DFT results

Al$_{4}$NiCoRu$_{2}$ (space group I4/mmm), (100)-oriented surface, 4.2 Å thick film
functional: DFT (PBEsol)
workfunction: 4.84 eV

Sc$_{3}$Ge$_{7}$ (space group Cmmm), (110)-oriented surface, Ge termination above Sc, Ge, Ge, Sc, Ge and Ge
functional: DFT (r2SCAN)
workfunction: 4.28 eV